DFT results

Mg2Pd3Pt in Cmmm, no. 65, +2.25% equibiaxial strain in (001), other strain components zero; r2SCAN+SOC; density of states within about 0.2 eV of the Fermi energy: 0.429 states/eV per atom; strain-induced change in total energy: 13.36 meV/atom; average in-plane stress (σxx + σyy)/2 (tensile > 0): 5.844 GPa
AsCa2NZn in P2_1/m, no. 11; HSE06+D3; ΔEf: -1.02 eV/atom
Mg2O7Ta2 in C2/m, no. 12, [100] axis strained by -1.5%, remaining dimensions unchanged; hybrid DFT (HSE06); calculated min. direct gap: 5.525 eV; median photon energy hν for optical transitions: 10.53 eV
Cd3HgSe4 in Pmn21, Bi substituting for Se (site 1 of 3), 1 in 16; DFT (r2SCAN); energy of substitution: 2.58 eV
B1 AsIn, gold substituting for indium (Au_In), substituted fraction x = 1/27; DFT (r2SCAN); cell length a: 5.673 angstrom; ⟨dNN⟩ (dopant site, 6-fold coordination): 2.696 angstrom; lattice volume change on a per-atom basis: -0.617 %
Ca0.5Sr3.5IrO6 in R-3c, random alloy; DFT (r2SCAN); mean absolute spin magnetic moment within Ir atomic spheres: 0.46 Bohr magnetons; mean absolute spin magnetic moment within O atomic spheres: 0.05 Bohr magnetons
AgSScSe in R3m, no. 160; PBEsol+SOC; calculated min. direct gap: 1.466 eV
corundum Al2O3, vacancy-assisted diffusion of substitutional chlorine on oxygen sites, +1 charge state; CCSD(T) embedded in RPA+ (remark: At the highest saddle the closed shell isn't the lowest electronic state; this method missed its lab check); energy barrier for diffusion within the (0 0 1) plane: 5.18 eV